DFT results

Q: What does HSEsol give for HfIn2S3 (No. 11)?
A: The unit-cell volume is 289.9 Å³, the number of atoms in the cell is 12 and the volume per atom is 24.16 Å³.

Task: estimate the EAM (force field) result for Ni2Pd (No. 194).
Answer: unit-cell volume (Z = 2) 77.16 Å³

Q: What does EAM (force field) give for FeNiPt2 (No. 160)?
A: The unit cell volume (hexagonal axes) is 156.4 Å³ and the number of formula units Z is 3.

Q: What does GGA-PBEsol give for As2VZr (No. 186) (remark: not the ground state)?
A: The cell volume V is 140.7 Å³, the number of formula units Z is 2 and the volume per atom is 17.59 Å³.

Q: What does GGA-PBEsol give for CdCsNaO2 (No. 12)?
A: The unit cell volume (Z = 4) is 372.7 Å³.

Task: estimate the r²SCAN result for Ge6La2Mn (No. 38).
Answer: conventional cell volume 399.1 Å³ and number of formula units Z 2

Task: estimate the PET-OMat-S (machine-learned potential) result for GeNi2Si (No. 31).
Answer: volume of the conventional unit cell 102.9 Å³ and number of formula units Z 2

Q: What does GGA-PBEsol give for O2SiV (No. 166)?
A: The unit cell volume (hexagonal axes) is 114.1 Å³, the number of atoms in the cell is 12 and the volume per atom is 9.512 Å³.

Q: What does HSE give for Cd2MgTe4Zn (No. 8)?
A: The cell volume is 533.1 Å³, the number of atoms in the cell is 16 and the volume per atom is 33.32 Å³.

Task: estimate the r²SCAN result for Bi2TaSbO8 (P2/c).
Answer: cell volume 379.6 Å³, number of atoms in the cell 24 and volume per atom 15.82 Å³

Task: estimate the r²SCAN result for LuZn2Zr (No. 225).
Answer: cell volume V (16 atoms) 311.2 Å³

Q: What does r²SCAN give for LiTiF5 (Immm)?
A: The volume of the conventional unit cell (14 atoms) is 180.9 Å³.

Q: What does PET-MAD-S 1.6 (machine-learned potential) give for YW5 (P2/m)?
A: The unit-cell volume (Z = 1) is 104.2 Å³.

Task: estimate the r²SCAN result for LiNbO3-type MgO3Ti.
Answer: unit-cell volume (hexagonal axes, Z = 6) 305.8 Å³

Q: What does PET-MAD-S 1.6+D3(BJ) (machine-learned potential) give for BrFeN3O3 (No. 186)?
A: The conventional cell volume is 275.1 Å³ and the number of atoms in the cell is 16.

Task: estimate the r²SCAN result for HfPd6Pb (P4/mmm).
Answer: cell volume V 130.7 Å³, number of atoms in the cell 8 and volume per atom 16.34 Å³

Q: What does GGA-PBEsol give for CsCl-type CsI (Pm-3m)?
A: The volume of the unit cell (2 atoms) is 91.35 Å³.

Task: estimate the GGA-PBE result for α-Sr.
Answer: unit cell volume 218.8 Å³, number of atoms in the cell 4 and volume per atom 54.71 Å³

Q: What does RPBE give for β-AgI (P63mc)?
A: The unit cell volume is 156.8 Å³, the number of formula units Z is 2 and the volume per atom is 39.20 Å³.

Q: What does r²SCAN give for thortveitite-type As2Mg2O7?
A: The unit cell volume (22 atoms) is 259.8 Å³ and the volume per atom is 11.81 Å³.

Task: estimate the r2SCAN+rVV10 result for In2Se5Zn2 (No. 5).
Answer: volume of the unit cell (36 atoms) 930.2 Å³

Task: estimate the GGA-PBEsol result for o-PRuZr.
Answer: conventional cell volume (12 atoms) 179.5 Å³

Q: What does GGA-PBEsol give for NiPd (No. 164)?
A: The unit cell volume is 50.95 Å³ and the number of formula units Z is 2.

Q: What does r2SCAN+rVV10 give for SSb2Te2 (No. 6)?
A: The unit cell volume is 314.1 Å³ and the number of formula units Z is 2.

Q: What does r²SCAN give for Al6HfSc3Zn2 (No. 160)?
A: The volume of the conventional unit cell (hexagonal axes) is 623.8 Å³, the number of formula units Z is 3 and the volume per atom is 17.33 Å³.

Task: estimate the PET-OMat-S (machine-learned potential) result for O6PbTeW (No. 143).
Answer: volume of the unit cell 145.1 Å³ and number of atoms in the cell 9

Task: estimate the r²SCAN result for Ca2IrO4 (I4/mmm).
Answer: unit cell volume 180.4 Å³ and number of formula units Z 2

Task: estimate the r²SCAN result for AuCs3K2P2 (No. 166).
Answer: unit cell volume (hexagonal axes, Z = 3) 835.9 Å³ and volume per atom 34.83 Å³

Q: What does r²SCAN give for Mn2CoMg (F-43m) (remark: not the ground state)?
A: The unit cell volume is 229.0 Å³ and the number of atoms in the cell is 16.

Task: estimate the r2SCAN+rVV10 result for Ba2Mg2P4Ti (No. 132).
Answer: unit cell volume (18 atoms) 458.5 Å³ and volume per atom 25.47 Å³

Task: estimate the r²SCAN result for CrMn2Pd (No. 139).
Answer: volume of the unit cell (Z = 4) 235.4 Å³

Q: What does GGA-PBEsol give for Sc4YZr (No. 38)?
A: The volume of the unit cell is 293.5 Å³ and the number of atoms in the cell is 12.